{"compound": "YPdIn", "space_group": "P-62m", "method": "DFT (r2SCAN)", "superconducting gap Δ [meV]": 0.61, "relative spread of the superconducting gap [%]": 40, "London magnetic penetration depth [nm]": 69, "coherence length [nm]": 70, "electronic specific heat coefficient γ including electron-phonon enhancement [mJ/(K² mol of formula units)]": 11, "density of states at the Fermi level for both spins [per eV per atom]": 0.91}
{"compound": "hexagonal Y3Mg3RhCuZn", "space_group": "P-6", "method": "DFT (r2SCAN)", "superconducting gap Δ [meV]": 0.077, "London magnetic penetration depth [nm]": 66, "coherence length [nm]": 700, "electronic specific heat coefficient γ including electron-phonon enhancement [mJ/(K² mol of formula units)]": 23, "density of states at the Fermi level for both spins [per eV per atom]": 0.76, "plasma frequency ω_p [eV]": 3.6}
{"compound": "L10 NbIr", "method": "PBEsol + spin-orbit coupling", "superconducting gap Δ [meV]": 0.95, "relative spread of the superconducting gap [%]": 62, "London magnetic penetration depth [nm]": 35, "coherence length [nm]": 77, "electronic specific heat coefficient γ including electron-phonon enhancement [mJ/(K² mol of formula units)]": 7.2, "density of states at the Fermi level for both spins [per eV per atom]": 0.81}
{"compound": "tetragonal Ta4WMo intermetallic", "space_group": "P4/mmm", "method": "PBEsol + spin-orbit coupling", "superconducting gap Δ [meV]": 0.23, "relative spread of the superconducting gap [%]": 60, "London magnetic penetration depth [nm]": 37, "coherence length [nm]": 320, "electronic specific heat coefficient γ including electron-phonon enhancement [mJ/(K² mol of formula units)]": 21, "density of states at the Fermi level for both spins [per eV per atom]": 0.97}
{"compound": "LiAg2Ge", "space_group": "Fm-3m", "method": "DFT (r2SCAN)", "superconducting gap Δ [meV]": 0.10, "London magnetic penetration depth [nm]": 36, "coherence length [nm]": 1500, "electronic specific heat coefficient γ including electron-phonon enhancement [mJ/(K² mol of formula units)]": 3.4, "density of states at the Fermi level for both spins [per eV per atom]": 0.24, "plasma frequency ω_p [eV]": 6.7}
{"compound": "trigonal lanthanum aluminum silicide (LaAlSi2)", "space_group": "P-3m1", "method": "DFT (r2SCAN)", "superconducting gap Δ [meV]": 0.043, "London magnetic penetration depth [nm]": 61, "coherence length [nm]": 2300, "electronic specific heat coefficient γ including electron-phonon enhancement [mJ/(K² mol of formula units)]": 3.7, "density of states at the Fermi level for both spins [per eV per atom]": 0.28, "plasma frequency ω_p [eV]": 3.8}
{"compound": "Nb3B4", "space_group": "Immm", "method": "DFT (r2SCAN)", "superconducting gap Δ [meV]": 0.031, "London magnetic penetration depth [nm]": 39, "coherence length [nm]": 3500, "electronic specific heat coefficient γ including electron-phonon enhancement [mJ/(K² mol of formula units)]": 6.1, "density of states at the Fermi level for both spins [per eV per atom]": 0.27, "plasma frequency ω_p [eV]": 5.8}
{"compound": "Zr2CSb", "space_group": "P63/mmc", "method": "DFT (r2SCAN)", "superconducting gap Δ [meV]": 0.38, "relative spread of the superconducting gap [%]": 41, "London magnetic penetration depth [nm]": 51, "coherence length [nm]": 200, "electronic specific heat coefficient γ including electron-phonon enhancement [mJ/(K² mol of formula units)]": 7.3, "density of states at the Fermi level for both spins [per eV per atom]": 0.49}
{"compound": "tetragonal Zr2CN", "space_group": "P4/mmm", "method": "DFT (r2SCAN)", "superconducting gap Δ [meV]": 0.36, "relative spread of the superconducting gap [%]": 59, "London magnetic penetration depth [nm]": 39, "coherence length [nm]": 350, "electronic specific heat coefficient γ including electron-phonon enhancement [mJ/(K² mol of formula units)]": 3.3, "density of states at the Fermi level for both spins [per eV per atom]": 0.23}
{"compound": "Ti2ZnN MAX phase", "method": "DFT (r2SCAN)", "superconducting gap Δ [meV]": 0.12, "relative spread of the superconducting gap [%]": 220, "London magnetic penetration depth [nm]": 65, "coherence length [nm]": 470, "electronic specific heat coefficient γ including electron-phonon enhancement [mJ/(K² mol of formula units)]": 6.3, "density of states at the Fermi level for both spins [per eV per atom]": 0.46}
{"compound": "cubic scandium rhodium antimonide (ScRhSb)", "space_group": "F-43m", "method": "DFT (r2SCAN)", "superconducting gap Δ [meV]": 0.15, "London magnetic penetration depth [nm]": 54, "coherence length [nm]": 410, "electronic specific heat coefficient γ including electron-phonon enhancement [mJ/(K² mol of formula units)]": 9.1, "density of states at the Fermi level for both spins [per eV per atom]": 0.87, "plasma frequency ω_p [eV]": 4.4}
{"compound": "Sc3AlO", "space_group": "Pm-3m", "method": "DFT (r2SCAN)", "superconducting gap Δ [meV]": 0.080, "London magnetic penetration depth [nm]": 63, "coherence length [nm]": 690, "electronic specific heat coefficient γ including electron-phonon enhancement [mJ/(K² mol of formula units)]": 11, "density of states at the Fermi level for both spins [per eV per atom]": 0.64, "plasma frequency ω_p [eV]": 3.7}
{"compound": "SrYRh4", "space_group": "F-43m", "method": "DFT (r2SCAN)", "superconducting gap Δ [meV]": 0.073, "London magnetic penetration depth [nm]": 53, "coherence length [nm]": 940, "electronic specific heat coefficient γ including electron-phonon enhancement [mJ/(K² mol of formula units)]": 13, "density of states at the Fermi level for both spins [per eV per atom]": 0.64, "plasma frequency ω_p [eV]": 4.5}
{"compound": "rhombohedral hafnium titanium nitride (HfTiN2)", "space_group": "R-3m", "method": "PBEsol + spin-orbit coupling", "superconducting gap Δ [meV]": 1.2, "relative spread of the superconducting gap [%]": 47, "London magnetic penetration depth [nm]": 35, "coherence length [nm]": 76, "electronic specific heat coefficient γ including electron-phonon enhancement [mJ/(K² mol of formula units)]": 6.1, "density of states at the Fermi level for both spins [per eV per atom]": 0.38}
{"compound": "AuSn", "space_group": "Pnma", "method": "DFT (r2SCAN)", "superconducting gap Δ [meV]": 0.41, "relative spread of the superconducting gap [%]": 26, "London magnetic penetration depth [nm]": 34, "coherence length [nm]": 330, "electronic specific heat coefficient γ including electron-phonon enhancement [mJ/(K² mol of formula units)]": 3.4, "density of states at the Fermi level for both spins [per eV per atom]": 0.41}